K3Sc2PaTe6 (C2/m) / r2SCAN+rVV10 / DOS(EF) (with SOC) 0.63 per eV per atom
BaGaSr₂ (Cmcm, #63) / r2SCAN / Ba 5d projected DOS at the Fermi level (states/eV per Ba atom) 0.18 / Sr 4d projected DOS at the Fermi level (states/eV per Sr atom) 0.16 / Ga 4s projected DOS at the Fermi level (states/eV per Ga atom) 0.005 / Ga 4p projected DOS at the Fermi level (states/eV per Ga atom) 0.46
La₄N₂S₃ (C2/m, #12) / r2SCAN+rVV10 / C46 -11.6 GPa
LaScMg4 (F-43m) / r2SCAN / reflectance dip wavelength 670 nm / reflectance at the local minimum of the reflection spectrum 57 %
CuIrRuSi (F4̄3m, #216) / r2SCAN / DOS at EF 1.06 per eV per atom
CdSiN2 (I-42d) / PET-MAD-S 1.6 (machine-learned potential) / ΔHf -0.74 eV/atom
Zn4W4Mo3N14 (P-6m2) / r2SCAN / V/N 9.7 Å³/atom
Cr₂IrV₈ (C2/m, #12) / r2SCAN / bandwidth of hyperbolic dispersion 0.00 eV / absorptive part ε2 of the interband dielectric function averaged from 800 to 2500 nm 53
Co₃Cu₅ (P4mm, #99) / MS-PBEl (remark: doubtful: it includes the strain energy of another functional's geometry) / ΔHf 0.05 eV/atom
MgVRh (I4/mmm) / r2SCAN / L* value 82 / colour parameter a* 1 / yellowness (b*) 0.00 / CIELAB chroma 1
AgSb (C2/m, #12) / r2SCAN / imaginary part of the dielectric constant due to interband transitions at 3 eV 16 / imaginary part of the dielectric constant due to interband transitions at 5 eV 6.5
FeKNp₂S₄ (Cmcm, #63) / HSE06 / theoretical smallest direct gap 0.85 eV